Simulation summary

We ran DFT (PBEsol) on Lu2S2Se (Immm) and found that its cell volume V is 248.1 Å³ and its number of atoms in the cell is 10.
We ran r2SCAN+SOC on tantalum palladium germanide (TaPdGe₂) (P4/nmm, tetragonal) and found that its volume of the unit cell is 128.2 Å³ and its number of atoms in the cell is 8.
When Li₆AsP (P6̄m2, hexagonal) is calculated with DFT-LDA, the conventional cell volume is 116.4 Å³, the number of formula units Z is 1 and the volume per atom is 14.55 Å³.
When bixbyite indium oxide (Ia3̄, cubic) is calculated with PET-MAD-S 1.6+D3(BJ) (machine-learned potential), the cell volume (80 atoms) is 1039 Å³.
When WRu₃SiGe (I4/mmm, tetragonal) is calculated with r2SCAN meta-GGA, the unit cell volume (24 atoms) is 324.9 Å³ and the volume per atom is 13.54 Å³.
We ran AM05 on InB3P4 (P-43m) and found that its volume of the unit cell (8 atoms) is 118.6 Å³ and its volume per atom is 14.83 Å³.
When germanium monoxide (Fm3̄m, cubic) is calculated with DFT-LDA, the volume of the unit cell (Z = 4) is 101.0 Å³ and the volume per atom is 12.63 Å³.
We ran r2SCAN meta-GGA on silicon monoxide (C222₁, orthorhombic) and found that its unit cell volume (96 atoms) is 1466 Å³.
We ran BEEF-vdW on LiH2I (Pmmn) and found that its unit-cell volume (8 atoms) is 178.3 Å³ and its volume per atom is 22.28 Å³.
When Ca2FeO4 (Pbca) is calculated with r2SCAN+U, the cell volume V (28 atoms) is 335.2 Å³.
We ran MACE-MPA-0+D3(BJ) (machine-learned potential) on Sc₄S₃O₄ (Amm2, orthorhombic) and found that its volume of the conventional unit cell is 307.0 Å³ and its number of formula units Z is 2.
We ran r2SCAN meta-GGA on Y2AgZn3Ga4 (P-4m2) and found that its volume of the unit cell is 183.3 Å³, its number of atoms in the cell is 10 and its volume per atom is 18.33 Å³.
We ran DFT (PBE) on SrMnBi₂ intermetallic (P4/nmm, tetragonal) and found that its cell volume is 251.0 Å³ and its number of atoms in the cell is 8.
When zinc aluminum selenide (P4̄2c, tetragonal) is calculated with r2SCAN meta-GGA, the conventional cell volume is 396.9 Å³ and the number of formula units Z is 2.
We ran DFT (PBE) on rutile nickel fluoride (P4₂/mnm, tetragonal) and found that its unit-cell volume (Z = 2) is 68.94 Å³.
We ran r2SCAN meta-GGA on ThGa₂ intermetallic (P6/mmm, hexagonal) and found that its unit-cell volume (3 atoms) is 66.58 Å³ and its volume per atom is 22.19 Å³.
When Tl3PS3 (R3m) is calculated with r2SCAN meta-GGA, the cell volume V (hexagonal axes, 21 atoms) is 560.8 Å³ and the volume per atom is 26.70 Å³.
When SnReS₃Se (P3m1, trigonal) is calculated with PBE+D3(BJ), the cell volume is 121.4 Å³ and the number of formula units Z is 1.
When ε-iron is calculated with DFT (PBEsol), the unit cell volume (2 atoms) is 19.59 Å³.
We ran DFT (PBEsol) on niobium aluminum carbide (NbAlC) (P4/nmm, tetragonal) and found that its cell volume (Z = 2) is 78.32 Å³.
When Sr₂STe (R3̄m, rhombohedral) is calculated with PBEsol+D3(BJ), the conventional cell volume (hexagonal axes) is 360.9 Å³ and the number of formula units Z is 3.
When ordered PbTe₀.₅Se₀.₅ (P4/mmm, tetragonal) is calculated with DFT (PBEsol), the volume of the conventional unit cell (4 atoms) is 123.1 Å³.
We ran r2SCAN meta-GGA on barium oxide (P4₂/mnm, tetragonal) and found that its unit-cell volume is 216.5 Å³, its number of atoms in the cell is 8 and its volume per atom is 27.06 Å³.
When Ru₃Mo intermetallic (Pm3̄m, cubic) is calculated with AM05, the unit cell volume is 55.22 Å³ and the number of formula units Z is 1.